First-principles data

## Cs3F9NaZn2 (P-3m1)
hybrid DFT (HSE06) results
calculated bandgap E_g for a single spin orientation: 7.97 eV

## Mn6O12Sb (R-3)
hybrid DFT (HSE06) results
calculated bandgap E_g for a single spin orientation: 4.73 eV

## Cs2CmBr6 (P-3m1)
hybrid DFT (HSE06) results
calculated bandgap E_g for a single spin orientation: 5.43 eV

## Ag3Br6I2Mo (C2/m)
hybrid DFT (HSE06) results
calculated bandgap E_g for a single spin orientation: 2.68 eV

## Ba2F7Zn (C2/c)
hybrid DFT (HSE06) results
calculated bandgap E_g for a single spin orientation: 8.10 eV

## Cu12Sb4S13 (I-43m)
hybrid DFT (HSE06) results
calculated bandgap E_g for a single spin orientation: 2.28 eV